Computed values

At the hybrid DFT (HSE06) level, Ag2 Al2 Se1 Te3 [C2, #5] shows a theoretical VBM–CBM gap of 2.07 eV.
At the r2SCAN+rVV10 level, NaAgCeCl6 [P-31c] shows a theoretical direct gap Eg^dir of 0.82 eV.